Compound, Space group, System, Functional, Remark, Result
Mg3BiSb, P21/m, -, r²SCAN+rVV10, -, calculated spin-orbit-corrected direct band-gap energy 0.35 eV
MgZr3O, Pm-3m, -, MACE-MPA-0 (machine-learned potential), -, volume 18.5 Å³ per atom
LiCaGa2, Cmcm, -, r²SCAN+rVV10, -, magnetization M 0.00 μB/atom
AgCuFeO4, C2/m, -, DFT (r2SCAN), -, Néel temperature TN 223 K; TMF 705 K; ΘCW -642 K; spin wave (SW) bandwidth WSW 100 meV; largest spin-wave velocity 43 km/s
Ba2SrV2O8, R-3m, -, DFT (r2SCAN), -, calculated bandgap 4.18 eV
NaBa3TaO6, R-3c, O vacancy, r²SCAN with HSE06 band edges, further charges may be stable, "0–0 transition energy for hole capture starting from charge state +1 3.06 eV; relaxation energy E_rel (hole capture, initial charge +1) 0.83 eV; average phonon energy ⟨ħω⟩ for hole trapping at a defect of charge +1 48 meV; lower limit of the Huang-Rhys parameter for hole capture at q = +1 17.3; classical hole capture barrier (q = +1) 1.51 eV; photoluminescence peak energy for radiative recombination of a valence-band hole with the defect in charge state +1 2.24 eV"
NbMn2Ga5, I4/mmm, -, DFT (r2SCAN), -, mean net atomic charge of Nb from Bader analysis 0.72 e; mean net atomic charge of Mn from Bader analysis 0.28 e; mean net atomic charge of Ga from Bader analysis -0.25 e
chalcopyrite CuBSe2, -, -, DFT (r2SCAN), -, maximum phonon wavenumber 626 cm^-1; highest zone-center longitudinal optical phonon frequency 595 cm^-1; ⟨ωph⟩ 259 cm^-1; first-moment Debye temperature 498 K; width of the largest phonon bandgap 226 cm^-1; zero-point energy (ZPE) 48.3 meV per atom
TiAu8Al2, C2/m, -, DFT (r2SCAN), -, volume 17.6 Å³ per atom
SF6, Im-3m, at p = 8 GPa, CHGNet 0.3.0+D3(BJ) (machine-learned potential), -, lowest q = 0 optical phonon frequency ν_opt (minus sign if imaginary) -149.7 cm^-1
La2YPdPt2Sn3, Amm2, -, DFT (r2SCAN), -, Fermi-level density of states g(EF) in the presence of SOC 0.33 per eV per atom
VTiSiC3, P3m1, at p = 3 GPa, DFT (r2SCAN), -, unit-cell parameter a 3.146 Å; unit-cell edge length c 7.988 Å; mass density 3.951 g/cm³; average nearest-neighbour interatomic distance 1.915 Å; shortest bond length from Ti to its first coordination sphere 1.995 Å; longest center-to-vertex distance in the Ti coordination polyhedron 2.098 Å
vaterite-type ErBO3, C2/c, 300 K, DFT (r2SCAN), -, heat-carrier mean free path (median) 87 nm; median vg (heat carriers) 3.6 km/s; thermal-conductivity-weighted median phonon lifetime 22 ps
WRh3, P63/mmc, "Zn substituting for Rh, 1 in 18", DFT-PBEsol, -, substitutional energy 0.61 eV
HfSnO4, Cmmm, -, DD-RSH-CAM with spin-orbit coupling, -, "calculated smallest vertical gap relative to the band gap Eg, both from DD-RSH-CAM 0.00 eV"
CaAg(1 1 0), Cmcm, "outermost layer Ca, subsurface Ag", DFT (r2SCAN), -, average surface stress (fxx + fyy)/2 (positive in tension) 0.6 N/m
perovskite KVF3, Pm-3m, -, r²SCAN+U, -, energy above hull (E_hull) 0.0 meV per atom; mass density 3.45 g/cm³
Y3CuSe2, C2/m, -, DFT (r2SCAN), -, mean net atomic charge of Y from Bader analysis 1.69 e; mean net atomic charge of Cu from Bader analysis -1.92 e; mean net atomic charge of Se from Bader analysis -1.57 e
In3UBr6, P21/c, -, r²SCAN+U, -, μ_0M_s 0.094 T
BaAgScSe3, Cmcm, -, r²SCAN+rVV10, -, calculated bandgap 1.17 eV
Sc2O, P63mc, -, DFT (r2SCAN), without LO-TO splitting, highest-frequency Γ mode without LO–TO splitting 416 cm^-1
La3Ru8B6, Fmmm, -, DFT (r2SCAN), -, incompressibility 198 GPa
Mg4Ag3Ga, P4/mmm, "point defect Zn_Ag (site 2 of 2), 1-in-12 replacement", DFT (r2SCAN), doubtful, substitutional energy 0.41 eV
CaSO4(100)/BaGeF6(11-20) interface, -, -, r²SCAN+rVV10, -, work of separation 0.29 J/m^2; shortest interfacial contact distance 2.44 Å; interfacial dipole 0.18 eV